DFT results

compound; space group; case; theory; remark; result
SrBiO3; C2/m; electrons; r2SCAN + spin-orbit coupling; The undoped crystal's own electrons and holes change the coefficient by 10 μV/K or more up to 10¹⁸ per cm³ at 600 K and up to 10¹⁹ at 900 K, and the second set's often at heavier doping and lower temperature too. Those values hang on the gap, and on giving electrons and holes the same relaxation time. r2SCAN usually makes a gap too narrow. HSE06 gives these bands a gap of 0.97 eV; "S (300 K, doping 1e+18 cm⁻³) -376 μV K⁻¹; S (300 K, doping 1e+19 cm⁻³) -191 μV K⁻¹; S (300 K, doping 1e+20 cm⁻³) -77 μV K⁻¹; S (300 K, doping 1e+21 cm⁻³) -32 μV K⁻¹"
tetragonal BeGeSb₂; I-42d, tetragonal; electron transport; HSE06 + spin-orbit coupling; -; "S (300 K, doping 1e+18 cm⁻³) -394 μV K⁻¹; S (300 K, doping 1e+19 cm⁻³) -206 μV K⁻¹; S (300 K, doping 1e+20 cm⁻³) -71 μV K⁻¹; S (300 K, doping 1e+21 cm⁻³) -35 μV K⁻¹"
monoclinic Ba₃P₁₄; P2₁/c, monoclinic; mobile holes (h⁺); r2SCAN + spin-orbit coupling; -; "S (300 K, doping 1e+18 cm⁻³) 620 μV K⁻¹; S (300 K, doping 1e+19 cm⁻³) 423 μV K⁻¹; S (300 K, doping 1e+20 cm⁻³) 235 μV K⁻¹; S (300 K, doping 1e+21 cm⁻³) 77 μV K⁻¹"
Rb3(B12H12)Br; R-3m; electrons; r2SCAN + spin-orbit coupling; -; "S (300 K, doping 1e+18 cm⁻³) -385 μV K⁻¹; S (300 K, doping 1e+19 cm⁻³) -196 μV K⁻¹; S (300 K, doping 1e+20 cm⁻³) -60 μV K⁻¹"
hexagonal WC; P-6m2, hexagonal; electron transport; r2SCAN + spin-orbit coupling; The undoped crystal's own electrons and holes change the coefficient by 10 μV/K or more up to 10²¹ per cm³ at 300 K, up to 10²¹ at 600 K and up to 10²¹ at 900 K, and the second set's often at heavier doping and lower temperature too. Those values, of which some even have their sign reversed, hang on the overlap, and on giving electrons and holes the same relaxation time. r2SCAN can close a real gap. HSE06 gives these bands no gap; "S (300 K, doping 1e+18 cm⁻³) 12 μV K⁻¹; S (300 K, doping 1e+19 cm⁻³) 12 μV K⁻¹; S (300 K, doping 1e+20 cm⁻³) 12 μV K⁻¹; S (300 K, doping 1e+21 cm⁻³) 9 μV K⁻¹"
tetragonal AgLaF₄; P4/mmm, tetragonal; mobile holes (h⁺); HSE06 + spin-orbit coupling; The holes are so heavy that they may hop rather than move in bands, which the calculation assumes; "S (300 K, doping 1e+18 cm⁻³) 811 μV K⁻¹; S (300 K, doping 1e+19 cm⁻³) 613 μV K⁻¹; S (300 K, doping 1e+20 cm⁻³) 415 μV K⁻¹; S (300 K, doping 1e+21 cm⁻³) 221 μV K⁻¹"
Cs(NH3)NH2; Pnma; electrons; HSE06 + spin-orbit coupling; -; "S (300 K, doping 1e+18 cm⁻³) -381 μV K⁻¹; S (300 K, doping 1e+19 cm⁻³) -192 μV K⁻¹; S (300 K, doping 1e+20 cm⁻³) -58 μV K⁻¹"
rhombohedral Zr₃LaF₁₅; R3m, rhombohedral; mobile holes (h⁺); r2SCAN + spin-orbit coupling; The holes are so heavy that they may hop rather than move in bands, which the calculation assumes; "S (300 K, doping 1e+18 cm⁻³) 758 μV K⁻¹; S (300 K, doping 1e+19 cm⁻³) 559 μV K⁻¹; S (300 K, doping 1e+20 cm⁻³) 360 μV K⁻¹; S (300 K, doping 1e+21 cm⁻³) 159 μV K⁻¹"
monoclinic AlGa₂Te₃; C2/m, monoclinic; mobile holes (h⁺); HSE06 + spin-orbit coupling; -; "S (300 K, doping 1e+18 cm⁻³) 499 μV K⁻¹; S (300 K, doping 1e+19 cm⁻³) 304 μV K⁻¹; S (300 K, doping 1e+20 cm⁻³) 124 μV K⁻¹; S (300 K, doping 1e+21 cm⁻³) 26 μV K⁻¹"
orthorhombic HfSrO₃; Imma, orthorhombic; mobile holes (h⁺); r2SCAN + spin-orbit coupling; -; "S (300 K, doping 1e+18 cm⁻³) 733 μV K⁻¹; S (300 K, doping 1e+19 cm⁻³) 535 μV K⁻¹; S (300 K, doping 1e+20 cm⁻³) 342 μV K⁻¹; S (300 K, doping 1e+21 cm⁻³) 173 μV K⁻¹"
Cu2InGaTe4; I-42m; holes; HSE06 + spin-orbit coupling; -; "S (300 K, doping 1e+18 cm⁻³) 421 μV K⁻¹; S (300 K, doping 1e+19 cm⁻³) 234 μV K⁻¹; S (300 K, doping 1e+20 cm⁻³) 87 μV K⁻¹; S (300 K, doping 1e+21 cm⁻³) 28 μV K⁻¹"
SrCa4O5; C2/m; electrons; HSE06 + spin-orbit coupling; -; "S (300 K, doping 1e+18 cm⁻³) -524 μV K⁻¹; S (300 K, doping 1e+19 cm⁻³) -327 μV K⁻¹; S (300 K, doping 1e+20 cm⁻³) -146 μV K⁻¹; S (300 K, doping 1e+21 cm⁻³) -40 μV K⁻¹"